{"compound": "Ca5Ir2", "space_group": "C2/c, No. 15", "method": "r2SCAN", "energy above hull (E_hull) [meV atom⁻¹]": 0.0, "energy of cohesion [eV atom⁻¹]": 3.87, "DOS(EF) [per eV per atom]": 0.39, "bare electronic specific heat coefficient γ [mJ/(mol K²)]": 6.44, "calculated density [g cm⁻³]": 5.07, "heat of formation with spin-orbit effects included [eV atom⁻¹]": -0.314}
{"compound": "PrMnSi", "space_group": "P4/nmm, No. 129", "method": "r2SCAN", "energy above hull (E_hull) [meV atom⁻¹]": 0.0, "DOS(EF) [per eV per atom]": 0.54, "bare electronic specific heat coefficient γ [mJ/(mol K²)]": 3.84, "calculated density [g cm⁻³]": 5.78, "total magnetic moment μ_tot excluding 4f electrons [μB per formula unit]": 0.66}
{"compound": "Hf2VIn", "space_group": "P4/mmm", "method": "PBEsol+DMFT", "Sommerfeld parameter γ [mJ/(mol K²)]": 17.096}
{"compound": "η-carbide W4Co2C", "method": "r2SCAN", "energy above hull (E_hull) [meV atom⁻¹]": 50, "energy of cohesion [eV atom⁻¹]": 6.99, "DOS(EF) [per eV per atom]": 0.42, "bare electronic specific heat coefficient γ [mJ/(mol K²)]": 6.93, "calculated density [g cm⁻³]": 16.13, "heat of formation with spin-orbit effects included [eV atom⁻¹]": 0.013}
{"compound": "NaLa2(CO3)3F", "space_group": "P-6m2, No. 187", "method": "r2SCAN", "S_vib at 50 K [J/(mol K)]": 22, "S_vib at 100 K [J/(mol K)]": 86, "S_vib at 200 K [J/(mol K)]": 214, "S_vib at 298 K [J/(mol K)]": 310, "S_vib at 600 K [J/(mol K)]": 522, "S_vib at 1000 K [J/(mol K)]": 702}
{"compound": "NbAuAl", "space_group": "I4mm, No. 107", "method": "PBEsol+DMFT", "Sommerfeld parameter γ [mJ/(mol K²)]": 5.358}
{"compound": "CaV2(AsO4)2F2", "space_group": "C2", "method": "r²SCAN+U, quasi-harmonic to first order, at constant pressure, with the electrons' part, if any", "isobaric heat capacity Cp at 300 K from r2SCAN with a Hubbard U correction [J/(mol K)]": 278}
{"compound": "HfPt5Zn2", "space_group": "I4/mmm, No. 139", "method": "r2SCAN", "energy above hull (E_hull) [meV atom⁻¹]": 32, "energy of cohesion [eV atom⁻¹]": 5.57, "DOS(EF) [per eV per atom]": 0.34, "bare electronic specific heat coefficient γ [mJ/(mol K²)]": 6.40, "calculated density [g cm⁻³]": 17.59, "heat of formation with spin-orbit effects included [eV atom⁻¹]": -0.829}
{"compound": "CaPd2Sn", "space_group": "Pmmn, No. 59", "method": "r2SCAN", "energy above hull (E_hull) [meV atom⁻¹]": 21, "energy of cohesion [eV atom⁻¹]": 4.13, "DOS(EF) [per eV per atom]": 0.38, "bare electronic specific heat coefficient γ [mJ/(mol K²)]": 3.56, "calculated density [g cm⁻³]": 7.26, "heat of formation with spin-orbit effects included [eV atom⁻¹]": -0.741}
{"compound": "spinel CdFe2O4", "lab value": "standard entropy 168 J/(mol K) (298 K)", "method": "r²SCAN+U", "S_vib at 50 K [J/(mol K)]": 9.1, "S_vib at 100 K [J/(mol K)]": 34.3, "S_vib at 200 K [J/(mol K)]": 92.4, "S_vib at 298 K [J/(mol K)]": 142.8, "S_vib at 600 K [J/(mol K)]": 249.9, "S_vib at 1000 K [J/(mol K)]": 336.0}
{"compound": "La12In3Ga", "space_group": "P4/mmm, No. 123", "method": "r2SCAN", "energy above hull (E_hull) [meV atom⁻¹]": 24, "energy of cohesion [eV atom⁻¹]": 3.94, "DOS(EF) [per eV per atom]": 1.31, "bare electronic specific heat coefficient γ [mJ/(mol K²)]": 49.4, "calculated density [g cm⁻³]": 6.73}
{"compound": "Pt6CuSb", "space_group": "P4/mmm, No. 123", "method": "r2SCAN", "energy above hull (E_hull) [meV atom⁻¹]": 41, "energy of cohesion [eV atom⁻¹]": 5.23, "DOS(EF) [per eV per atom]": 0.77, "bare electronic specific heat coefficient γ [mJ/(mol K²)]": 14.48, "calculated density [g cm⁻³]": 18.16, "heat of formation with spin-orbit effects included [eV atom⁻¹]": -0.134}
{"compound": "SbTeSe4", "space_group": "P2/m, No. 10", "method": "a learned potential, harmonic, at constant volume, without any electrons' part, on a structure that the potential relaxed and DFT didn't", "constant-volume heat capacity CV at 298 K (MLIP, harmonic approximation) [J/(mol K)]": 145.8}
{"compound": "FeIr6Ga", "space_group": "P4/mmm, No. 123", "method": "r2SCAN", "energy above hull (E_hull) [meV atom⁻¹]": 96, "energy of cohesion [eV atom⁻¹]": 6.36, "DOS(EF) [per eV per atom]": 0.90, "bare electronic specific heat coefficient γ [mJ/(mol K²)]": 16.88, "calculated density [g cm⁻³]": 18.95, "heat of formation with spin-orbit effects included [eV atom⁻¹]": -0.083}
{"compound": "SrLaAgIn", "space_group": "F-43m, No. 216", "method": "PBEsol", "min. optical phonon freq. at Γ (imag. as negative) [1/cm]": 56.83, "linear CTE α_avg (300 K) [ppm/K]": 15.16, "Grüneisen constant γ at 300 K": 1.411, "Cp(300 K) [J/(mol K)]": 102.24, "S_298.15 [J/(mol K)]": 207.60}
{"compound": "rock-salt ZrN", "space_group": "Fm-3m, No. 225", "method": "r2SCAN", "specific heat capacity at 300 K [J/g·K]": 0.388, "molar electronic heat capacity Ce [J/(mol K)]": 0.4}
{"compound": "bcc Mg", "lab value": "Mg (hcp (A3), P63/mmc): standard entropy 32.68 J/(mol K) (298 K)", "method": "r2SCAN", "S_vib at 50 K [J/(mol K)]": 3.1, "S_vib at 100 K [J/(mol K)]": 10.3, "S_vib at 200 K [J/(mol K)]": 23.3, "S_vib at 298 K [J/(mol K)]": 32.3, "S_vib at 600 K [J/(mol K)]": 49.2, "S_vib at 1000 K [J/(mol K)]": 61.8}
{"compound": "WMnFeAl", "space_group": "F-43m, No. 216", "method": "PBEsol+DMFT", "Sommerfeld parameter γ [mJ/(mol K²)]": 1.424}
{"compound": "La3NiGa8Al2", "space_group": "Pmmm", "method": "r2SCAN", "energy above hull (E_hull) [meV atom⁻¹]": 18, "energy of cohesion [eV atom⁻¹]": 3.99, "DOS(EF) [per eV per atom]": 0.26, "bare electronic specific heat coefficient γ [mJ/(mol K²)]": 8.5, "calculated density [g cm⁻³]": 6.34}
{"compound": "Ca2Ag3GaAl4", "space_group": "P-4m2, No. 115", "method": "r2SCAN", "energy above hull (E_hull) [meV atom⁻¹]": 63, "energy of cohesion [eV atom⁻¹]": 3.28, "DOS(EF) [per eV per atom]": 0.42, "bare electronic specific heat coefficient γ [mJ/(mol K²)]": 10.0, "calculated density [g cm⁻³]": 4.72}
{"compound": "Y(SeO3)F", "space_group": "P21/c", "method": "r2SCAN", "heat capacity Cv at 50 K [J/(mol K)]": 20.4, "heat capacity Cv at 100 K [J/(mol K)]": 55.2, "heat capacity Cv at 200 K [J/(mol K)]": 96.6, "heat capacity Cv at 298 K [J/(mol K)]": 117.6, "heat capacity Cv at 600 K [J/(mol K)]": 139.2, "heat capacity Cv at 1000 K [J/(mol K)]": 145.8}
{"compound": "TiV3Mn8", "space_group": "P-4m2, No. 115", "method": "PBEsol+DMFT", "Sommerfeld parameter γ [mJ/(mol K²)]": 81.67}
{"compound": "YbPdAl", "space_group": "Pnma, No. 62", "method": "r2SCAN", "energy above hull (E_hull) [meV atom⁻¹]": 0.0, "energy of cohesion [eV atom⁻¹]": 4.09, "DOS(EF) [per eV per atom]": 0.91, "bare electronic specific heat coefficient γ [mJ/(mol K²)]": 6.42, "calculated density [g cm⁻³]": 8.65, "heat of formation with spin-orbit effects included [eV atom⁻¹]": -0.872}
{"compound": "PbMn13SeS13", "space_group": "R3, No. 146", "method": "r²SCAN, quasi-harmonic to first order, at constant pressure, with the electrons' part, if any", "constant-pressure heat capacity Cp at 300 K computed with the r2SCAN functional [J/(mol K)]": 678}